Simulation summary

| Crystal | Space group | Case | Functional | Remark | Result |
|---|---|---|---|---|---|
| tetragonal AlLaSi | #109 | - | r2SCAN | metallic, and in good metals electrons carry most of the heat | K/μ 1.39; longitudinal sound velocity 5.85 km s⁻¹; transverse elastic wave velocity vt 3.54 km s⁻¹; Debye-averaged speed of sound 3.92 km s⁻¹; Debye temperature (ΘD) 410 K; κph,min 0.89 W m⁻¹ K⁻¹ |
| 4H-SiC | P63mc | W on C's site, site 2b at 1/3 2/3 0.44 | HSE06 | further charges may be stable | (0/−1) acceptor level above the valence band 2.99 eV; (0/−1) acceptor level below the conduction band 0.15 eV |
| PbSnCd2Se4 | R3m | - | PBEsol | - | formation energy from the elements -0.5 eV atom⁻¹ |
| hexagonal Ir₃YB₂ | #191 | - | r2SCAN | - | magnetic moment per atom 0.0 Bohr magnetons per atom |
| monoclinic SnMnAc₂O₆ | #12 | - | r2SCAN+U | - | per-atom electron population of the occupied Sn(5s) states 0.6; VBM-referenced center of mass of the occupied Sn 5s partial DOS -7.88 eV; per-atom electron population of the occupied Sn(5p) states 0.8; VBM-referenced center of mass of the occupied Sn 5p partial DOS -5.37 eV; per-atom electron population of the occupied O(2p) states 4.9; VBM-referenced center of mass of the occupied O 2p partial DOS -3.61 eV |
| triclinic C₂₀H₁₄CuN₁₀O₁₄S₄ | #2 | - | r2SCAN+rVV10 | - | net magnetization 0.016 T |
| monoclinic K₂H₂S | #15 | - | r2SCAN+D3(BJ) | doubtful: it includes the strain energy of another functional's geometry | formation energy from the elements -0.8 eV atom⁻¹ |
| Sc4Ag2ZnGa | R-3m | - | r2SCAN | - | ε″ (interband, 3 eV) 8.7; ε″ (interband, 5 eV) 6.7 |